{"formula": "rhombohedral CaBi₂Se₄", "sg": "R3̄m", "xc": "vdW-DF3-opt2", "magnetic moment per formula unit [μB]": 0.00}
{"formula": "wurtz-kesterite Cu₂ZnSiS₄", "xc": "r2SCAN meta-GGA", "magnetic moment per formula unit [μB]": 0.00}